{"compound": "GeSCl2", "space_group": "Pnna, orthorhombic", "method": "an optimally tuned hybrid with spin-orbit coupling", "theoretical band gap [eV]": 5.9}
{"compound": "SiAs4Te8", "space_group": "F-43m, cubic", "method": "HSE06", "theoretical band gap [eV]": 0.7}
{"compound": "CsCrP2Se3S4", "space_group": "C2, monoclinic", "method": "r²SCAN+rVV10", "theoretical band gap [eV]": 1.9}
{"compound": "C12H16F4O4", "space_group": "P-1, triclinic", "method": "r²SCAN+rVV10", "theoretical band gap [eV]": 5.4}
{"compound": "Ba3Mg4Zn2Sb6", "space_group": "P31m, trigonal", "system": "ε = -2.4% along [11-20], all other strain components zero", "method": "TM", "theoretical band gap [eV]": 0.5}
{"compound": "CuAgZnSiSTe3", "space_group": "P1", "system": "-0.8% biaxial strain in the (001) plane", "method": "HSE06", "theoretical band gap [eV]": 1.2}
{"compound": "CoPdSi4", "space_group": "R-3m", "system": "on the lattice of RuPdSi4", "method": "LDA", "theoretical band gap [eV]": 0.0}
{"compound": "LiBaPO4", "space_group": "P6_3, hexagonal", "method": "HSE06", "theoretical band gap [eV]": 6.5}